When Mg2LaCu2 in I4/mmm, no. 139 is calculated with HSE06, the unit cell volume (10 atoms) is 215.9 Å³. We ran r²SCAN on V2RuAg in P4/mmm, no. 123 and found that its unit cell volume (12 atoms) is 172.0 Å³ and its volume per atom is 14.33 Å³. We ran GGA-PBEsol on BaCaMg in P4/nmm, no. 129 and found that its volume of the unit cell (6 atoms) is 237.4 Å³. When AlInAs2 in P-3m1, no. 164 is calculated with GFN1-xTB (tight binding), the unit cell volume is 171.4 Å³ and the number of formula units Z is 2. When SnGe2SiO8 in Cmmm, no. 65 is calculated with GGA-PBEsol, the unit cell volume is 232.1 Å³ and the number of formula units Z is 2. When Nb3Mo3GaGe in R3, no. 146 is calculated with r2SCAN+rVV10, the unit-cell volume (hexagonal axes, 24 atoms) is 381.5 Å³. When Bi3SbS3Te3 in Pm is calculated with rev-vdW-DF2, the volume of the conventional unit cell (10 atoms) is 299.0 Å³ and the volume per atom is 29.90 Å³. When Ca3Fe2O6 in I4/mmm, no. 139 is calculated with GGA-PBE, the cell volume (Z = 2) is 275.4 Å³.